DFT results

formula & space group & functional & result \\
\hline
MnCdPI & P3m1, no. 156 & PET-OMat-S (machine-learned potential) & unit cell volume 96.27 Å³; number of formula units Z 1 \\
Ba5Bi2O9Br2 & R32 & DFT-PBEsol & unit cell volume (hexagonal axes) 1206 Å³; number of atoms in the cell 54 \\
SrCaSi (strontium calcium silicide) & Pnma, no. 62 & DFT-r2SCAN & volume of the unit cell 362.9 Å³; number of atoms in the cell 12; volume per atom 30.24 Å³ \\
Pb₃CdSnTe₅ (lead cadmium tin telluride) & R3m, no. 160 & DFT-r2SCAN & unit cell volume (hexagonal axes) 987.8 Å³; number of formula units Z 3 \\
La₂Ni₁₂P₇ (lanthanum nickel phosphide) & P-6, no. 174 & DFT-r2SCAN & volume of the conventional unit cell (21 atoms) 269.4 Å³ \\
CoZnOS & P3m1, no. 156 & DFT-PBEsol & conventional cell volume 58.14 Å³; number of atoms in the cell 4 \\
Sr2GaSi3 & Pmm2 & PET-OMAD-S (machine-learned potential) & cell volume V 135.5 Å³; number of formula units Z 1; volume per atom 22.58 Å³ \\
ZrMoSi & Pnma & DFT (LDA) & volume of the unit cell (Z = 4) 194.4 Å³ \\
Zn2CdGa2GeO8 & Cm & SevenNet-0 (machine-learned potential) & cell volume V 327.1 Å³; number of atoms in the cell 28 \\
intermetallic WMn₄Ni₈Cd₈ & P4/m, no. 83 & DFT-r2SCAN & unit-cell volume 351.3 Å³; number of formula units Z 1 \\
intermetallic ScMg₂Cu₂ & P-1, no. 2 & DFT-PBEsol & volume of the unit cell (Z = 1) 90.37 Å³ \\
GaAlBSb₃ & Imm2, no. 44 & DFT-r2SCAN & cell volume (12 atoms) 303.2 Å³; volume per atom 25.26 Å³ \\